Formula & Space group & Theory & Result \\
\hline
AlInSb2 & P-4m2 & SCAN+rVV10 & cell volume 126.5 Å³; number of atoms in the cell 4; volume per atom 31.63 Å³ \\
LuNi$_4$Ag & F$\bar{4}$3m & r²SCAN & cell volume 322.8 Å³; number of formula units Z 4 \\
Pb$_4$TeS$_3$ & Pm$\bar{3}$m & PET-OMAD-S (machine-learned potential) & cell volume 224.3 Å³; number of atoms in the cell 8; volume per atom 28.04 Å³ \\
BaSr$_{12}$Ca$_5$ & C2/m & r²SCAN & cell volume (36 atoms) 1923 Å³ \\
AlIn$_3$S$_4$ & Cc & PBEsol & cell volume 717.3 Å³; number of atoms in the cell 32; volume per atom 22.42 Å³ \\
In$_2$B$_4$As$_3$Sb$_3$ & P3m1 & HSE06 & cell volume 243.9 Å³; number of formula units Z 1 \\
LiCo$_6$P$_4$ & P$\bar{6}$m2 & PBEsol & cell volume (Z = 1) 120.5 Å³ \\
NiRh2S4 & Fd-3m & MS-PBEl & cell volume 913.0 Å³; number of atoms in the cell 56 \\
Pb$_2$AlNbO$_6$ & Pmm2 & LDA & cell volume 118.7 Å³; number of atoms in the cell 10; volume per atom 11.87 Å³ \\
Sc2Si4O11 & C2/c & r²SCAN & cell volume 766.4 Å³; number of formula units Z 4 \\
CuInSnTeSe$_3$ & P1 & PBEsol & cell volume 190.9 Å³; number of atoms in the cell 7 \\
D023 hafnium trialuminide & I4/mmm & PET-OMat (a learned potential that was trained on PBE), at its own relaxed structure and not DFT's & cell volume 274.6 Å³; number of atoms in the cell 16 \\
Fe$_2$ScSbS$_5$ & C2/m & r²SCAN+rVV10 & cell volume (Z = 4) 751.7 Å³ \\
Ni5PdSn2 & I4/mmm & PBEsol & cell volume 208.8 Å³; number of formula units Z 2 \\
Li2ZnW2N4 & P3m1 & r²SCAN & cell volume (9 atoms) 86.13 Å³ \\
La$_3$Mg$_3$Ni$_2$Ag & P$\bar{6}$2m & PBEsol & cell volume 202.5 Å³; number of atoms in the cell 9; volume per atom 22.50 Å³ \\